Formula  Symmetry  Theory  Result  measured
Ag1 Bi1 Br2 Te1  Cmcm, no. 63  r2SCAN+rVV10  D_calc 6.86 g/cc; energy relative to competing phases 48 meV per atom; E_coh 2.70 eV atom⁻¹  -
erbium tantalum boride (ErTa2B6)  P6/mmm, no. 191  PBE  D_calc 11.10 g/cc; energy relative to competing phases -49 meV per atom; density of states at the Fermi level 0.21 per eV per atom  -
titanium tungsten phosphide (Ti3W3P2)  Fmm2, no. 42  PBE  D_calc 10.53 g/cc; energy relative to competing phases 135 meV per atom; E_coh 6.61 eV atom⁻¹; density of states at the Fermi level 0.77 per eV per atom  -
lutetium scandium tin iodide (LuScSnI2)  P2/m, no. 10  r2SCAN  D_calc 5.86 g/cc; E_coh 3.95 eV atom⁻¹  -
LiGe  I41/a  r2SCAN  D_calc 3.87 g/cc; energy relative to competing phases -27 meV per atom; E_coh 3.03 eV atom⁻¹; density of states at the Fermi level 0.06 per eV per atom  density = 3.75 g/cm³
NaY2Po3  P-3m1  r2SCAN+rVV10  D_calc 7.05 g/cc; energy relative to competing phases 19 meV per atom; E_coh 4.11 eV atom⁻¹; density of states at the Fermi level 0.29 per eV per atom  -
Li4 Lu5 Po6 Te4  P-3m1, no. 164  r2SCAN+rVV10  D_calc 7.91 g/cc; energy relative to competing phases 42 meV per atom; E_coh 4.07 eV atom⁻¹; density of states at the Fermi level 0.18 per eV per atom  -
Cu3NiS8  R-3  r2SCAN  D_calc 4.41 g/cc; energy relative to competing phases 10 meV per atom; E_coh 3.57 eV atom⁻¹; density of states at the Fermi level 0.39 per eV per atom  -